CSi7 [Amm2]
functional: r2SCAN meta-GGA
softest optical mode frequency at q = 0 (negative if unstable): 106.0 cm⁻¹
orientation-averaged linear thermal expansion coefficient α_L(300 K): 2.858 ppm/K
macroscopic Grüneisen parameter at 300 K: 0.500
constant-pressure heat capacity (Cp) at 300 K: 152.40 J/(mol K)
entropy (298.15 K): 138.24 J/(mol K)